Co-substituted CuSn (4 of 10 Cu sites) by r²SCAN → reaction volume change ΔV/V0 (elements → compound) -7.39 %, formation energy (E_form) -0.0177 eV/atom, energy relative to competing phases 0.0182 eV/atom